Calculated properties

r²SCAN run on tetragonal lanthanum cobalt antimonide LaCoSb2 in No. 129 finished: magnetization M = 0.00 μB per atom
r²SCAN run on Fe4Zn in Fmmm finished: magnetization M = 2.11 μB per atom
r²SCAN run on MgGa2S4 in C2/c finished: magnetization M = 0.00 μB per atom
HSE06 run on hexagonal AmI3 (americium triiodide) in No. 176 finished: magnetization M = 1.50 μB per atom
GGA-PBEsol run on trigonal Hg2Mn6S7Se in No. 156 (remark: not the ground state) finished: magnetization M = 1.86 μB per atom
LDA run on tetragonal Pt-Co-Ag-Cu compound PtCo3Ag3Cu in No. 115 finished: magnetization M = 0.66 μB per atom
r²SCAN+D4 run on hexagonal GeTe2 (germanium ditelluride) in No. 194 finished: magnetization M = 0.00 μB per atom
r²SCAN+U run on β-B4NiO7 finished: magnetization M = 0.00 μB per atom
r²SCAN+U+rVV10 run on triclinic potassium copper molybdenum chloride KCu2MoCl8 in No. 2 finished: magnetization M = 0.08 μB per atom
r²SCAN run on orthorhombic Hf-Mn-Cu compound Hf4Mn3Cu in No. 47 finished: magnetization M = 0.71 μB per atom
GGA-PBEsol run on TaCoNiAl in P3m1, 3 + 3 superlattice finished: magnetization M = 0.21 μB per atom
r²SCAN run on hexagonal Ce-Ni-Pt-In compound Ce3NiPt2In3 in No. 189 finished: magnetization M = 0.31 μB per atom
r²SCAN+U run on triclinic yttrium copper cobalt oxide Y24Cu7CoO48 in No. 2 (remark: the magnetic order is undecided) finished: magnetization M = 0.03 μB per atom
r²SCAN+rVV10 run on triclinic C22H24CuN4O4 in No. 2 finished: magnetization M = 0.02 μB per atom
r²SCAN run on C15 Ir2Nd (remark: 4f moments left out) finished: magnetization M = 0.00 μB per atom; vs lab value: saturation moment per atom 0.533 μB (MgCu2 type, 0 K)
r²SCAN run on tetragonal Mn-Zn compound MnZn2 in No. 139 finished: magnetization M = 1.26 μB per atom
r²SCANh run on orthorhombic InMg2N4Sb in No. 31 finished: magnetization M = 0.00 μB per atom
r²SCAN run on tetragonal magnesium beryllium oxide MgBeO2 in No. 122 finished: magnetization M = 0.00 μB per atom
LDA run on Fe-Ir-Zn compound FeIr4Zn, (110)-oriented slab, thickness: approx. 8 Å (remark: not the ground state) finished: magnetization M = 0.39 μB per atom
r²SCAN run on tetragonal barium manganese germanide BaMn2Ge2 in No. 139, (101)-oriented surface, 3.8 Å slab finished: magnetization M = 1.60 μB per atom
r²SCAN run on tetragonal copper chromium selenide Cu3CrSe4 in No. 121 finished: magnetization M = 0.13 μB per atom
vdW-DF-C09 run on orthorhombic cobalt aluminum boride Co3Al2B2 in No. 65, (100)-oriented surface, 5.8 Å slab (remark: doubtful: the cells may differ in a second way, such as a distortion that only some of them made, so their differences needn't come from the stated change) finished: magnetization M = 0.09 μB per atom
GGA-PBEsol run on trigonal FeHfO9RuSr3 in No. 156 finished: magnetization M = 0.27 μB per atom
r²SCAN run on monoclinic K3LaO8P2 in No. 11 finished: magnetization M = 0.00 μB per atom
r²SCAN+U+rVV10 run on monoclinic thallium silver manganese bromide TlAgMn2Br6 in No. 15 finished: magnetization M = 0.00 μB per atom
r²SCAN run on orthorhombic GeNd3S2 in No. 71 (remark: 4f moments left out) finished: magnetization M = 0.00 μB per atom
r²SCAN+U run on Fe3GeO6 in Cm finished: magnetization M = 0.40 μB per atom
r²SCAN run on tetragonal Mg-Co-In compound Mg2Co2In in No. 127 finished: magnetization M = 0.00 μB per atom
r²SCAN run on triclinic Ge6In14S28Se in No. 2 finished: magnetization M = 0.00 μB per atom
r²SCAN run on AcGeIrO6 in P-31c finished: magnetization M = 0.00 μB per atom
r²SCAN run on B2 iron monoaluminide (remark: in its own antiferromagnetic order) finished: magnetization M = 0.00 μB per atom
r²SCAN0 run on double perovskite cesium sodium iron chloride (remark: in its own antiferromagnetic order) finished: magnetization M = 0.00 μB per atom